Simulation summary

Sc2CuSi2 [P4/mbm, tetragonal]; the RPA on the bulk modulus (on r2SCAN's orbitals); random phase approximation (RPA) bulk modulus B 105 GPa
Zr4C3N [R-3m, rhombohedral]; the RPA on the bulk modulus (on r2SCAN's orbitals); random phase approximation (RPA) bulk modulus B 242 GPa